Ge3AsTe2 in R-3m; r²SCAN+rVV10; unit cell volume (hexagonal axes): 940.3 Å³; number of formula units Z: 6
SeOF2 in P21/m; PBEsol+D3 (remark: doubtful: it relaxed to a cell whose proportions differ from the given one's by over 8%); unit cell volume: 115.3 Å³; number of atoms in the cell: 8
KAg2SbSe4 in I-42m; r2SCAN; unit cell volume (Z = 2): 462.4 Å³; volume per atom: 28.90 Å³
PdW8O23 in P1; HSE06; unit cell volume (Z = 1): 449.0 Å³
LaIrGa2Ge in I4mm; r2SCAN; unit cell volume (Z = 2): 200.8 Å³; volume per atom: 20.08 Å³
TaNb3N4 in Pmm2; PBEsol; unit cell volume: 85.20 Å³; number of formula units Z: 1
SrIr3B in Pm-3m; r²SCAN+rVV10; unit cell volume (Z = 1): 76.35 Å³; volume per atom: 15.27 Å³
C11H14O2S in P2_1; r²SCAN+rVV10; unit cell volume: 486.6 Å³; number of formula units Z: 2
B1 strontium selenide; PBEsol; unit cell volume: 239.3 Å³; number of formula units Z: 4
TiF2Br2 in Cmmm; PET-OMAD-S+D3(BJ) (machine-learned potential); unit cell volume: 232.6 Å³; number of formula units Z: 2; volume per atom: 23.26 Å³
BaSrSiO4 in P2_1/c; r2SCAN; unit cell volume (56 atoms): 828.2 Å³; volume per atom: 14.79 Å³
Ca2Co2CuO5 in Amm2; MACE-MPA-0 (machine-learned potential); unit cell volume: 247.2 Å³; number of atoms in the cell: 20; volume per atom: 12.36 Å³
BaIn2O4 in P2_1/c; vdW-DF3-opt2; unit cell volume (56 atoms): 834.4 Å³
YTl3O in P4/nmm; r²SCAN+rVV10; unit cell volume (10 atoms): 239.5 Å³
LaPdGa2Si in I4mm; r2SCAN; unit cell volume (10 atoms): 194.4 Å³; volume per atom: 19.44 Å³
Pt5Sn in P-62m; HSE06; unit cell volume (6 atoms): 95.16 Å³
Hf2SSe3 in P3m1; PBE+D3(BJ); unit cell volume: 282.2 Å³; number of atoms in the cell: 12; volume per atom: 23.52 Å³
BeMg3Te4 in P-43m; PBEsol+U+D3(BJ)-ATM; unit cell volume (Z = 1): 233.8 Å³
NbIrGe in Pnma; MACE-MPA-0 (machine-learned potential); unit cell volume (12 atoms): 188.4 Å³
SrLuAgSe3 in Cmcm; r²SCAN+D3(BJ)-ATM; unit cell volume: 592.1 Å³; number of atoms in the cell: 24
NbMnCo in Cmcm; r2SCAN; unit cell volume: 324.0 Å³; number of formula units Z: 8
ordered Hg0.375Cd0.625S0.625Se0.375 in P3m1; PET-MAD-S 1.6 (machine-learned potential); unit cell volume (16 atoms): 431.0 Å³; volume per atom: 26.94 Å³
rhodium aluminide in P4_2/mmc; optPBE-vdW; unit cell volume (Z = 4): 115.6 Å³
BaCoSi2 in Cmcm; r2SCAN; unit cell volume: 334.4 Å³; number of formula units Z: 4; volume per atom: 20.90 Å³